DFT results

Crystal  Symmetry  Theory  Result
Ca4GeIn3  P4/mmm, No. 123  r2SCAN  plasma frequency 5.64 eV; rms Fermi velocity 8.78 ×10⁵ m/s; resistivity times mean free path 13.9 ×10⁻¹⁶ Ω m²; lowest plasma frequency 5.57 eV; highest plasma frequency 5.67 eV; resistivity times mean free path along best axis 13.6 ×10⁻¹⁶ Ω m²
AuInNiSc  F-43m, No. 216  r2SCAN  plasma frequency 5.53 eV; rms Fermi velocity 6.04 ×10⁵ m/s; resistivity times mean free path 9.99 ×10⁻¹⁶ Ω m²